Cs<sub>2</sub>PtHg (space group Fm-3m)
functional: r2SCAN+rVV10
elastic shear modulus: 6 GPa
Young's modulus E: 17 GPa

InB<sub>3</sub>P<sub>4</sub> (space group I-42m)
functional: DFT-LDA
electron effective mass: 0.29 m₀

Ba<sub>3</sub>ZnMoO<sub>7</sub> (space group Cmcm)
functional: r2SCAN meta-GGA
volumetric mass density: 6.41 g/cm3
cohesive energy per atom: 5.39 eV/atom

Cs<sub>3</sub>CdH<sub>5</sub> (space group I4/mcm)
functional: HSE06 hybrid DFT
theoretical smallest direct band-gap energy E<sub>g</sub>,dir: 3.63 eV